Computed values

Q: What does r²SCAN+rVV10 give for TlS3Cl (P-1)?
A: The electron DOS effective mass is 1.9 m_0, the effective density of states in the conduction band at 300 K is 6.8e+19 per cm³, the gap to the next-higher conduction band is 0.10 eV, the valence-band hole effective mass is 1.5 m_0, the effective hole mass for density of states calculations is 3.9 m_0 and the effective valence band density of states (300 K) is 1.9e+20 per cm³.

Task: estimate the r²SCAN+rVV10 result for C8H7ClO (P212121).
Answer: electron DOS effective mass 3.2 m_0, effective density of states in the conduction band at 300 K 1.4e+20 per cm³, gap to the next-higher conduction band 0.00 eV, valence-band hole effective mass 5.5 m_0, effective hole mass for density of states calculations 5.9 m_0 and effective valence band density of states (300 K) 3.6e+20 per cm³

Task: estimate the r²SCAN result for Rb2PbSi2O7 (C2/c).
Answer: electron DOS effective mass 0.77 m_0, effective density of states in the conduction band at 300 K 1.7e+19 per cm³, gap to the next-higher conduction band 0.20 eV, valence-band hole effective mass 2.5 m_0, effective hole mass for density of states calculations 3.3 m_0 and effective valence band density of states (300 K) 1.5e+20 per cm³

Q: What does r²SCAN+rVV10 give for KCaScBr6 (P-31c)?
A: The electron DOS effective mass is 27 m_0, the effective density of states in the conduction band at 300 K is 3.5e+21 per cm³, the gap to the next-higher conduction band is 0.00 eV, the valence-band hole effective mass is 4.0 m_0, the effective hole mass for density of states calculations is 10 m_0 and the effective valence band density of states (300 K) is 8.3e+20 per cm³.

Q: What does r²SCAN+U+rVV10 give for NaCd2MnBr8 (P2/m)?
A: The electron DOS effective mass is 11 m_0, the effective density of states in the conduction band at 300 K is 9.1e+20 per cm³, the spacing of the two lowest conduction bands in the spin channel of the CBM is 2.52 eV, the valence-band hole effective mass is 4.8 m_0, the effective hole mass for density of states calculations is 8.8 m_0 and the effective valence band density of states (300 K) is 6.6e+20 per cm³.

Q: What does r²SCAN give for MnRh5S8 (F-43m)?
A: The electron DOS effective mass is 1.9 m_0, the effective density of states in the conduction band at 300 K is 6.5e+19 per cm³, the spacing of the two lowest conduction bands in the spin channel of the CBM is 0.07 eV, the E_CBM(opposite spin) − E_CBM is 0.47 eV, the valence-band hole effective mass is 1.3 m_0 and the effective hole mass for density of states calculations is 2.7 m_0.

Task: estimate the r²SCAN result for LaCuSnSe2S (Cmcm).
Answer: electron DOS effective mass 1.8 m_0, effective density of states in the conduction band at 300 K 6.3e+19 per cm³, gap to the next-higher conduction band 0.00 eV, valence-band hole effective mass 1.4 m_0, effective hole mass for density of states calculations 1.2 m_0 and effective valence band density of states (300 K) 3.4e+19 per cm³

Task: estimate the r²SCAN+rVV10 result for K5Na3Br8 (R-3m).
Answer: electron DOS effective mass 0.37 m_0, effective density of states in the conduction band at 300 K 5.5e+18 per cm³, gap to the next-higher conduction band 1.36 eV, valence-band hole effective mass 3.0 m_0, effective hole mass for density of states calculations 5.2 m_0 and effective valence band density of states (300 K) 3e+20 per cm³

Task: estimate the r²SCAN+rVV10 result for Na3ScSb2Te6 (C2/m).
Answer: electron DOS effective mass 2.6 m_0, effective density of states in the conduction band at 300 K 1.1e+20 per cm³, gap to the next-higher conduction band 0.12 eV, valence-band hole effective mass 0.32 m_0, effective hole mass for density of states calculations 0.65 m_0 and effective valence band density of states (300 K) 1.3e+19 per cm³

Task: estimate the r²SCAN result for YCuSe2 (P-421m).
Answer: electron DOS effective mass 0.36 m_0, effective density of states in the conduction band at 300 K 5.5e+18 per cm³, gap to the next-higher conduction band 0.16 eV, valence-band hole effective mass 1.0 m_0, effective hole mass for density of states calculations 1.3 m_0 and effective valence band density of states (300 K) 3.7e+19 per cm³

Q: What does r²SCAN give for Rb2(PF6)F2 (C2/m)?
A: The electron DOS effective mass is 24 m_0, the effective density of states in the conduction band at 300 K is 3e+21 per cm³, the spacing of the two lowest conduction bands in the spin channel of the CBM is 4.60 eV, the E_CBM(opposite spin) − E_CBM is 4.62 eV, the effective hole mass for density of states calculations is 21 m_0 and the effective valence band density of states (300 K) is 2.4e+21 per cm³.

Q: What does r²SCAN+rVV10 give for C15H17N5O2 (P-1)?
A: The electron DOS effective mass is 10 m_0, the effective density of states in the conduction band at 300 K is 8e+20 per cm³, the gap to the next-higher conduction band is 0.15 eV, the valence-band hole effective mass is 8.9 m_0, the effective hole mass for density of states calculations is 7.7 m_0 and the effective valence band density of states (300 K) is 5.4e+20 per cm³.

Task: estimate the r²SCAN+rVV10 result for C20H26CdN4O12S2 (P-1).
Answer: electron DOS effective mass 13 m_0, effective density of states in the conduction band at 300 K 1.2e+21 per cm³, gap to the next-higher conduction band 0.52 eV, valence-band hole effective mass 20 m_0, effective hole mass for density of states calculations 10 m_0 and effective valence band density of states (300 K) 8.4e+20 per cm³

Task: estimate the r²SCAN result for BaSiN2 (Cmce).
Answer: electron DOS effective mass 2.5 m_0, effective density of states in the conduction band at 300 K 9.8e+19 per cm³, gap to the next-higher conduction band 0.00 eV, valence-band hole effective mass 0.98 m_0, effective hole mass for density of states calculations 1.3 m_0 and effective valence band density of states (300 K) 3.6e+19 per cm³

Task: estimate the r²SCAN+rVV10 result for WMo3S8 (P-6m2).
Answer: electron DOS effective mass 3.2 m_0, effective density of states in the conduction band at 300 K 1.4e+20 per cm³, gap to the next-higher conduction band 0.00 eV, valence-band hole effective mass 0.91 m_0, effective hole mass for density of states calculations 0.81 m_0 and effective valence band density of states (300 K) 1.8e+19 per cm³

Q: What does r²SCAN+rVV10 give for BiCdInCl6 (P-31c)?
A: The electron DOS effective mass is 3.5 m_0, the effective density of states in the conduction band at 300 K is 1.6e+20 per cm³, the gap to the next-higher conduction band is 0.00 eV, the valence-band hole effective mass is 1.1 m_0, the effective hole mass for density of states calculations is 1.7 m_0 and the effective valence band density of states (300 K) is 5.7e+19 per cm³.

Q: What does r²SCAN+rVV10 give for Na3CuSe2 (R-3c)?
A: The electron DOS effective mass is 0.36 m_0, the effective density of states in the conduction band at 300 K is 5.3e+18 per cm³, the gap to the next-higher conduction band is 0.80 eV, the valence-band hole effective mass is 1.7 m_0, the effective hole mass for density of states calculations is 4.1 m_0 and the effective valence band density of states (300 K) is 2.1e+20 per cm³.

Task: estimate the r²SCAN+U result for MgGe4V2O12 (P1).
Answer: electron DOS effective mass 9.7 m_0, effective density of states in the conduction band at 300 K 7.5e+20 per cm³, spacing of the two lowest conduction bands in the spin channel of the CBM 0.04 eV, valence-band hole effective mass 18 m_0, effective hole mass for density of states calculations 12 m_0 and effective valence band density of states (300 K) 1e+21 per cm³

Q: What does r²SCAN+rVV10 give for Eu4OI6 (P63mc)?
A: The electron DOS effective mass is 2.4 m_0, the effective density of states in the conduction band at 300 K is 9.6e+19 per cm³, the spacing of the two lowest conduction bands in the spin channel of the CBM is 0.00 eV, the E_CBM(opposite spin) − E_CBM is 0.56 eV, the effective hole mass for density of states calculations is 18 m_0 and the effective valence band density of states (300 K) is 1.9e+21 per cm³.

Q: What does r²SCAN+rVV10 give for RbBaDyBr6 (P-31c)?
A: The electron DOS effective mass is 5.9 m_0, the effective density of states in the conduction band at 300 K is 3.6e+20 per cm³, the gap to the next-higher conduction band is 0.00 eV, the valence-band hole effective mass is 3.4 m_0, the effective hole mass for density of states calculations is 4.6 m_0 and the effective valence band density of states (300 K) is 2.5e+20 per cm³.

Task: estimate the r²SCAN result for AlVO4-type AlPO4 (P-1).
Answer: electron DOS effective mass 0.50 m_0, effective density of states in the conduction band at 300 K 8.8e+18 per cm³, gap to the next-higher conduction band 1.74 eV, valence-band hole effective mass 10 m_0, effective hole mass for density of states calculations 11 m_0 and effective valence band density of states (300 K) 8.9e+20 per cm³

Task: estimate the r²SCAN+rVV10 result for Rb5US5 (C2/m).
Answer: electron DOS effective mass 9.5 m_0, effective density of states in the conduction band at 300 K 7.4e+20 per cm³, spacing of the two lowest conduction bands in the spin channel of the CBM 0.12 eV, effective hole mass for density of states calculations 22 m_0, effective valence band density of states (300 K) 2.6e+21 per cm³ and splitting between the top valence band and the next same-spin band 0.28 eV

Q: What does r²SCAN give for Ba2SrPuO6 (P21/c)?
A: The electron DOS effective mass is 29 m_0, the effective density of states in the conduction band at 300 K is 4e+21 per cm³, the spacing of the two lowest conduction bands in the spin channel of the CBM is 0.00 eV, the valence-band hole effective mass is 7.8 m_0, the effective hole mass for density of states calculations is 6.7 m_0 and the effective valence band density of states (300 K) is 4.4e+20 per cm³.

Task: estimate the r²SCAN+rVV10 result for C3H9AlCl3P (P21/m).
Answer: electron DOS effective mass 3.2 m_0, effective density of states in the conduction band at 300 K 1.4e+20 per cm³, gap to the next-higher conduction band 0.00 eV, valence-band hole effective mass 2.2 m_0, effective hole mass for density of states calculations 7.1 m_0 and effective valence band density of states (300 K) 4.8e+20 per cm³